Computed values

Compound, Space group, Method, Electron density of states mass [m_e], Effective density of conduction states at 300 K [per cm³], Distance to the next conduction band of its spin [eV], Hole mass [m_e], Hole density of states mass [m_e], Effective density of valence states at 300 K [per cm³]
CrSbO4 (chromium antimonate), I-4m2, r2SCAN+U, 1.3, 3.8e+19, 0.01, 3.4, 3.9, 1.9e+20